Computed values

## LiCoInF6 in #102
r2SCAN+U results
number of 2p electrons per fluorine atom in filled states: 5.7
occupied F 2p band center relative to the valence band maximum: -3.73 eV